compound & method & Sommerfeld coefficient [mJ/(mol K²)] \\
\hline
Nb0.4Zr0.4B2 (P6/mmm, polycrystal, AlB2 type, arc-melted, not annealed) & experiment & 1.999 \\
TiB2 (P6/mmm) & experiment & 1.401 \\
La0.95Ce0.05Pd3 (Pm-3m, AuCu3 type, fit including spin-fluctuation T^2 ln T term) & experiment & 7.96 \\
U (orthorhombic) & experiment & 11 \\
Mo0.240Re0.204Ru0.299Pd0.117Pt0.140 (P63/mmc, hcp) & experiment & 2.77 \\
Hg (solid) & experiment & 1.86 \\
TaC0.78 & experiment & 2.05 \\
Ti0.94Mo0.05Al0.01 (α' martensite, as-quenched) & experiment & 5.07 \\
SmTa2Al20 (Fd-3m, CeCr2Al20 type, in ordered state below 2.0 K) & experiment & 3197 \\
YBa2Cu3O7 (approximate value; samples affected by Cu2+ in impurity phases) & experiment & 16 \\
CeIrIn5 & experiment & 721 \\
CeNi (low-temperature value) & experiment & 65 \\
Rh & experiment & 4.9 \\
CeN (Fm-3m, NaCl type) & experiment & 8.3 \\
Ce2Sn5 (Ce2Sn5 type, low-temperature value, magnetically ordered state, zero field) & experiment & 380.1 \\
Na0.31CoO2(H2O)1.3 (polycrystal) & experiment & 15.93 \\